| Crystal | Space group | Method | Result |
|---|---|---|---|
| AgH3F4 | R-3c | r2SCAN | calculated least direct gap 3.12 eV |
| Zn2MgSe3 | Cmc21 | HSEsol | calculated least direct gap 2.82 eV; calculated band gap with spin-orbit coupling 2.68 eV; density 4.61 g/cm³; energy above competing phases 18 meV/atom |
| MgHgSi2P4 | I-4 | HSE06 | calculated least direct gap 2.21 eV; calculated band gap with spin-orbit coupling 2.19 eV; density 4.02 g/cm³; energy above competing phases -5 meV/atom |
| CaAl2Se2S2 | Cccm | HSE06 | calculated least direct gap 4.48 eV; calculated band gap with spin-orbit coupling 4.29 eV |
| HgTlBr2F | P21/m | HSE06 | calculated least direct gap 3.24 eV; calculated band gap with spin-orbit coupling 2.98 eV; calculated least direct gap with spin-orbit coupling 3.20 eV |
| CdAg2SiTe4 | I-42m | r²SCANh | calculated least direct gap 1.17 eV; calculated band gap with spin-orbit coupling 0.96 eV; density 5.72 g/cm³; energy above competing phases 4 meV/atom |
| C12H14O4S | P21 | HSE06 | calculated least direct gap 4.82 eV; calculated band gap with spin-orbit coupling 4.76 eV |
| RuZnCuO4 | Imma | HSE06 | calculated least direct gap 1.36 eV |
| Ge6W8Mo3As6Te5Se2S15 | P3 | HSE06 | calculated least direct gap 0.80 eV |
| MnLi6S4 | P42/nmc | r2SCAN | calculated least direct gap 2.88 eV |
| PtLiRb2F5 | P4/mmm | HSE06 | calculated least direct gap 4.56 eV |
| C23H38N2O | C2 | HSE06 | calculated least direct gap 5.71 eV; calculated band gap with spin-orbit coupling 5.66 eV |
| MnLiCs2Cl6 | C2/m | HSE06 | calculated least direct gap 1.75 eV |
| Cd2Na2O3 | P21/c | HSE06 | calculated least direct gap 1.51 eV; calculated band gap with spin-orbit coupling 1.51 eV |
| Au3Na2RbAs2 | R-3m | HSE06 | calculated least direct gap 0.65 eV; calculated band gap with spin-orbit coupling 0.36 eV; calculated least direct gap with spin-orbit coupling 0.36 eV |
| Ruddlesden-Popper SnBa2O4 | - | HSE06 | calculated least direct gap 4.72 eV; calculated band gap with spin-orbit coupling 4.37 eV |